Computed values

Tl7CaCd12Te8F17 (Imm2)
functional: an estimate of the branch point (r²SCAN+rVV10)
EBP − E_VBM: 0.04 eV